First-principles data

Q: What does r²SCAN give for monoclinic cuprous tetrafluoroborate [P21/c]?
A: The bulk modulus is 18 GPa.

Q: What does HSE06 give for the (001) surface of MgZn7O8 [Cm] (ending in MgZnO2 over Zn2O2, from the bulk band edges)?
A: The VBM depth below vacuum is 6.48 eV.

Task: estimate the CHGNet 0.3.0 (machine-learned potential) result for tetragonal La2Ni4InSi3 [P-4m2] (-3% uniaxial strain parallel to [100]).
Answer: elastic strain energy 2.077 meV/atom and tension-positive uniaxial stress -1.376 GPa

Q: What does r²SCAN give for NaCl-type manganese mononitride?
A: The mean Mn Bader volume is 7.8 Å^3 and the mean N Bader volume is 10.6 Å^3.

Q: What does HSE06 give for tetragonal Rb4SnPb3Br12 [I4/m] (constrained to the Cs4SnPb3Br12 lattice)?
A: The calculated band gap is 2.31 eV.

Task: estimate the r²SCAN result for orthorhombic Cr2RhIr [Pmmm].
Answer: cell volume per atom 13.6 Å³ per atom

Task: estimate the r2SCAN+U result for monoclinic BaCaFeF7 [P2/c] (temp. 300 K).
Answer: cubic anharmonic force as a percentage of the harmonic force at classical thermal displacements 21, percentage share of four-phonon interactions in the scattering of heat-conducting phonons 21 and off-diagonal contribution to lattice thermal conductivity in percent 51

Task: estimate the r²SCAN result for orthorhombic VWCr [Cmcm].
Answer: 11 component of the elastic stiffness tensor in Voigt notation 394 GPa, 12 component of the elastic stiffness tensor in Voigt notation 169 GPa, 13 component of the elastic stiffness tensor in Voigt notation 223 GPa, 22 component of the elastic stiffness tensor in Voigt notation 449 GPa, 23 component of the elastic stiffness tensor in Voigt notation 170 GPa and 33 component of the elastic stiffness tensor in Voigt notation 403 GPa

Task: estimate the r2SCAN+rVV10, for one domain at 0 K result for tetragonal magnesium germanium diarsenide [I-42d].
Answer: abs(d33) 0.0 pC/N

Q: What does r2SCAN with spin–orbit coupling give for monoclinic Tl2ZrS3 [P21/m] (remark: The undoped crystal's own electrons and holes change the coefficient by 10 μV/K or more up to 10¹⁸ per cm³ at 900 K, and the second set's often at heavier doping and lower temperature too. Those values hang on the gap, and on giving electrons and holes the same relaxation time. r2SCAN usually makes a gap too narrow. HSE06 gives these bands a gap of 1.31 eV)?
A: The intrinsic carrier concentration at 600 K is 5.2e+15 per cm³ and the intrinsic carrier concentration at 900 K is 2.6e+17 per cm³.

Q: What does r²SCAN give for tetragonal Nb6WPt [I4/mmm]?
A: The D(E) averaged from about 0.2 eV below to about 0.2 eV above EF is 0.721 states/eV per atom.

Task: estimate the r²SCAN result for orthorhombic BaZnIn4 [Cmcm].
Answer: ε2 at 3 eV excluding the intraband (Drude) term 11 and ε2 at 5 eV excluding the intraband (Drude) term 3.3